{"formula": "Sr4CaSi3", "sg": "I4/mcm", "xc": "r²SCAN", "magnetic moment [μB per formula unit]": 0.00}
{"formula": "barium vanadium oxide (Ba3V2O7)", "sg": "I4/mmm, tetragonal", "xc": "PBE+U", "magnetic moment per formula unit [μB]": 0.00}
{"formula": "perovskite KNiF3", "sg": "Pm-3m", "xc": "r²SCAN", "net moment per formula unit [μB]": 0.00}
{"formula": "Fe3MnPtNi7", "sg": "Pmmm", "xc": "r2SCAN+rVV10", "remark": "another spin order may be lower", "magnetic moment [μB per formula unit]": 18.79}
{"formula": "rubidium tin fluoride (Rb2SnF6)", "sg": "P-3m1, trigonal", "xc": "r²SCAN", "magnetic moment [μB/formula unit]": 0.00}
{"formula": "iron nickel arsenide (FeNi5As)", "sg": "P4/mmm, tetragonal", "xc": "r²SCAN", "magnetic moment [μB per formula unit]": 0.00}
{"formula": "Fe3RhCo2", "sg": "Pmma", "xc": "GGA-PBE", "remark": "another spin order may be lower", "total moment μ_tot [μB per formula unit]": 13.16}
{"formula": "strontium zirconium manganese oxide (Sr2ZrMnO6)", "sg": "Fm-3m, cubic", "xc": "GGA-PBEsol", "remark": "not the ground state", "total magnetic moment [μB/formula unit]": 3.0}
{"formula": "cobalt boride (Co3B)", "sg": "Pnma, orthorhombic", "xc": "r²SCAN", "magnetic moment [μB/formula unit]": 4.25}
{"formula": "AsGeInSi", "sg": "Pmn21, orthorhombic", "xc": "r2SCAN+rVV10", "net moment per formula unit [μB]": 0.00}
{"formula": "lanthanum ruthenium germanide (La5RuGe3)", "sg": "P63/mcm, hexagonal", "xc": "r²SCAN", "net moment per formula unit [μB]": 0.00}
{"formula": "niobium molybdenum chromium oxide (NbMo2CrO6)", "sg": "R3, rhombohedral", "xc": "vdW-DF-cx", "remark": "doubtful; another spin order may be lower", "total magnetization per formula unit [μB]": 0.92}
{"formula": "Ca-Hf-Pd compound CaHf4Pd3", "sg": "P4/mmm, tetragonal", "xc": "r²SCAN", "total moment μ_tot [μB per formula unit]": 0.00}
{"formula": "bismuth bromide (BiBr3)", "sg": "C2/m, monoclinic", "xc": "r2SCAN+rVV10", "magnetic moment [μB/formula unit]": 0.00}
{"formula": "alpha-FeP4", "sg": "P21/c", "xc": "r²SCAN", "total magnetic moment [μB/formula unit]": 0.00}
{"formula": "dysprosium cobalt boride (DyCo3B2)", "sg": "P6/mmm, hexagonal", "xc": "GGA-PBEsol", "remark": "other calculations of this phase find no net moment", "magnetic moment per formula unit [μB]": 5.26}